Computed values

BiMnO₃ (bismuth manganite) (R3, no. 146); vdW-DF-C09 (remark: not the ground state); largest spin moment on one atom 4.052 μB [experimental value: BiMnO3 (monoclinic perovskite, C2): ordered moment 3.2 μB (for Mn, 20 K, neutron powder diffraction)]
1T-platinum ditelluride, 300 K; r²SCAN+rVV10; median speed (heat carriers along the worst direction) 0.69 km/s; median lifetime (heat carriers along the worst direction) 29 ps
hexagonal Ti(0001)/L-Mg₂NF(001) contact, lattice match 3; r²SCAN+rVV10 with HSE06 band edges (remark: this method failed a lab check: a barrier's change between two metals on one substrate); electron barrier 1.01 eV; hole barrier 2.66 eV
Sb₂Te₂O₇ (C2/m, no. 12); r²SCAN+rVV10 shifted to the HSE06 gap; refractive index at long wavelengths 2.19; electronic permittivity 4.81; refractive index at 589 nm 2.28; birefringence at long wavelengths 0.256; birefringence at 589 nm 0.296; Abbe number 19
Pd₇Nb₆ (R3̄m, no. 166); PET-OMat-S (machine-learned potential); volume 17 Å³ per atom
AlZn₂AuLa (Imm2, no. 44); r2SCAN; states at Fermi level with spin-orbit coupling 0.51 per eV per atom
omega-phase titanium; SG4; lowest optical phonon at the zone centre (negative if imaginary) 139.9 cm⁻¹
MgAgBaF₇ (P2₁/c, no. 14); r2SCAN; mean Bader charge (Ag) 1.58 e; mean Bader charge (Ba) 1.77 e; mean Bader charge (Mg) 1.79 e; mean Bader charge (F) -0.73 e
C₂₀H₂₂N₄O₆S₂ (P1̄, no. 2); r²SCAN+rVV10; volume 10 Å³ per atom
SrZrO3 (Imma), electrons; HSE06 with spin–orbit coupling; Seebeck coefficient at 900 K (doping 1e+18 per cm³) -641 μV/K; Seebeck coefficient at 900 K (doping 1e+19 per cm³) -444 μV/K; Seebeck coefficient at 900 K (doping 1e+20 per cm³) -257 μV/K; Seebeck coefficient at 900 K (doping 1e+21 per cm³) -131 μV/K
cubic Si(110) grown on cubic SiGe(110); r²SCAN+rVV10 with dielectric-dependent hybrid r²SCAN band edges (remark: not checked against measurements); valence offset (film less substrate) -0.44 eV; conduction offset (film less substrate) -0.34 eV [experimental value: the interface of Si with Si0.5Ge0.5: valence band offset 240 meV (Si0.5Ge0.5's edge is the higher, film, strained, on Si0.75Ge0.25 buffer, error 60 meV, in situ x-ray photoemission), conduction band offset 130 meV, or 0.13 eV (Si0.5Ge0.5's edge is the higher, film, strained, on Si0.75Ge0.25 buffer, error 60 meV, in situ x-ray photoemission)]
fcc Cu(111)/monoclinic Y₂SiO₅(201̄); r²SCAN+rVV10; shortest distance across 1.97 Å; interface dipole 1.48 eV
NaBiHf2O6 (Imm2), -2% uniaxial strain along [001]; MACE-MPA-0 (machine-learned potential) (remark: without LO-TO splitting); highest zone-center phonon frequency 762 cm⁻¹
Pb₂Pt₃Se₂ (Cmcm, no. 63); HSE06; calculated band gap with spin-orbit coupling 0.00 eV
CaSrNBr (R3̄m, no. 166), fixed SrCaNI cell; HSE06; calculated band gap 2.8 eV
AuNi₄Zr (F4̄3m, no. 216); HISS; calculated band gap 0.0 eV
Pd₂V (Immm, no. 71), double counting: fixed, bands: r2scan, kelvin: 600; r²SCAN+DMFT at 600 K with a fixed double counting, paramagnetic; paramagnet's gap by DMFT 0.0 eV; mass enhancement by DMFT 1.41; paramagnet's largest lasting local moment along one axis by DMFT 0.53 μB; largest instantaneous local moment along one axis by DMFT 2.03 μB
Bi₃OBr₇ (P3m1, no. 156); HSE06; calculated least direct gap 3.05 eV; calculated band gap with spin-orbit coupling 2.12 eV; calculated least direct gap with spin-orbit coupling 2.39 eV
V₂ZrK₂O₈ (P3̄, no. 147); r2SCAN; energy above hull 13 meV/atom; cohesive energy 5.84 eV/atom; density 2.85 g/cm³
RuIn₂K₂O₆ (C2/m, no. 12); r2SCAN; hole mass (along a) 0.88 m_e; hole mass (along b) 1.6 m_e
Co8SnGe (C2/m); MACE-MPA-0 (machine-learned potential); shear modulus (Hill average) 46.16 GPa; Young's modulus (Hill average) 123.2 GPa; Poisson's ratio (Hill average) 0.335; longitudinal speed of sound in a polycrystal 4.781 km/s; transverse speed of sound in a polycrystal 2.382 km/s; elastic Debye temperature 333.9 K
Al₂NiPd₆ (010) (Fmmm, no. 69), 10.3 Å slab; SOGGA; work function 4.8 eV
AgK₂SbCl₈ (P1̄, no. 2); r²SCAN+rVV10; energy above hull 33 meV/atom; cohesive energy 2.88 eV/atom; density 2.98 g/cm³; formation energy with spin-orbit coupling -1.349 eV/atom
Y2Al3Si2 (C2/m); r2SCAN; highest phonon energy 50 meV
PtIr₃Mg₂Ge₄ (P4̄m2, no. 115); r2SCAN; permittivity at 633 nm (ε1) -0.25; permittivity at 633 nm (ε2) 20
AgF (silver(I) fluoride) (P6₃/mmc, no. 194); HSE06 with spin–orbit coupling; undoped conductivity over relaxation time (a, 900 K) 0.0021 ×10¹⁸ per Ω m s; undoped conductivity over relaxation time (c, 900 K) 0.0029 ×10¹⁸ per Ω m s
SnHg₂Cl₂ (R3̄m, no. 166); r²SCAN+rVV10; field gradient Vzz (Sn) 3.51 ×10²¹ V/m²; field gradient's asymmetry (Sn) 0.00; field gradient Vzz (Cl) -0.98 ×10²¹ V/m²; field gradient's asymmetry (Cl) 0.00; quadrupole coupling size (Cl) 1.94 MHz; highest NQR line (Cl) 0.971 MHz
Ag2InBS4 (I-4); PET-OMat-S (machine-learned potential); lowest optical phonon at the zone centre (negative if imaginary) 35.45 cm⁻¹; mean lattice thermal conductivity at 300 K 0.679 W/(m K); lattice thermal conductivity across the c axis at 300 K 0.691 W/(m K); lattice thermal conductivity along the c axis at 300 K 0.655 W/(m K); mean lattice thermal conductivity at 300 K with a single isotope of each element 0.683 W/(m K)
HfCdTeO₆ (P3̄1c, no. 163); r2SCAN; nearest neighbours (Te–O) 1.93 Å; nearest neighbours (Hf–O) 2.09 Å; nearest neighbours (Cd–O) 2.35 Å
MgBe2Se3 (Cc); r2SCAN (remark: without LO-TO splitting); highest zone-center phonon frequency 507 cm⁻¹
Al₄Ag (R3̄m, no. 166); HSE06; lowest optical phonon at the zone centre (negative if imaginary) 72.84 cm⁻¹
SnAg₂Mg₈ (C2/m, no. 12); r2SCAN; mean Bader basin volume (Mg) 10.6 Å³; mean Bader basin volume (Ag) 51.3 Å³; mean Bader basin volume (Sn) 54.1 Å³